r2SCAN predicts that Li2Ag3OsO6 [C2/m] has a unit cell volume of 287.0 Å³ and a number of formula units Z of 2. PBEsol predicts that Pb3SnS3Se [R3m, rhombohedral] has a conventional cell volume (hexagonal axes, 24 atoms) of 618.8 Å³. revPBE+D3(BJ) predicts that cotunnite strontium fluoride has a cell volume V of 183.9 Å³ and a number of formula units Z of 4. r2SCAN gives Ba3Sc2Ge4O14 [C2] a unit-cell volume of 684.0 Å³ and a number of atoms in the cell of 46. r2SCAN gives Heusler MnCo2Si a volume of the unit cell of 174.1 Å³, a number of atoms in the cell of 16 and a volume per atom of 10.88 Å³. PBEsol predicts that MgTiZn intermetallic [P4/nmm, tetragonal] has a unit cell volume of 103.4 Å³ and a number of atoms in the cell of 6. SevenNet-0 (machine-learned potential) gives IGZO [Imma, orthorhombic] a conventional cell volume (Z = 4) of 337.7 Å³. r2SCAN predicts that Au2Al2SeS3 [C2] has a unit cell volume (16 atoms) of 350.0 Å³ and a volume per atom of 21.87 Å³. r2SCAN gives RbLi3GeO4 [P-1, triclinic] a volume of the unit cell of 210.8 Å³ and a number of atoms in the cell of 18. SevenNet-l3i5+D3(BJ) (machine-learned potential) gives Li2TlPO4 [I-42m, tetragonal] a conventional cell volume of 202.7 Å³ and a number of atoms in the cell of 16. PBEsol gives copper aluminum diselenide [P42/m, tetragonal] a cell volume V of 197.9 Å³ and a number of formula units Z of 2. r2SCAN predicts that the sodium gold germanide Na2AuGe [P63/mmc, hexagonal] has a unit-cell volume of 177.1 Å³, a number of formula units Z of 2 and a volume per atom of 22.14 Å³. r2SCAN+rVV10 predicts that thallium iodide [Cmcm, orthorhombic] has a unit-cell volume (8 atoms) of 308.1 Å³. r2SCAN predicts that Ca2OF2 [Cmmm, orthorhombic] has a conventional cell volume (10 atoms) of 143.6 Å³ and a volume per atom of 14.36 Å³. rev-vdW-DF2 predicts that the potassium platinum selenide K2PtSe2 [Immm, orthorhombic] has a cell volume of 267.4 Å³ and a number of formula units Z of 2. PBE0 gives the barium thallium vanadium oxide Ba2TlVO6 [Fm-3m, cubic] a unit-cell volume of 551.7 Å³ and a number of atoms in the cell of 40.